formula	symmetry	case	theory	remark	calculated direct gap Eg,dir [eV]
Cu₄PbS₄Se₂Si	Cm	under biaxial strain of -3.6% in the (001) plane, other dimensions fixed	HSE06	doubtful	0.216
cadmium cyanamide (CdCN₂)	R-3m	(11-20) facet, 12.3 Å thin film	sX-LDA	-	2.878
InSbP2O8	C2/m	-	HSE06	doubtful: two programs disagree under PBEsol	3.760
Hf₂O₁₀TiZr₂	R3m	-	r2SCAN	-	2.484
GeHfSeTe₃	Cmc2₁	at a pressure of 6 GPa	rMGGAC	-	0.514
ordered NaCl₀.₈Br₀.₂	C2/m	(1 1 0) facet, 15.1 Å thin film	HISS	-	6.192
Ge₂O₇ScY	C2	-	r2SCANh	-	5.710
ordered In₀.₅Ga₀.₅S	R3m	(0001) biaxial strain, ε = -3%	rev-vdW-DF2	-	1.432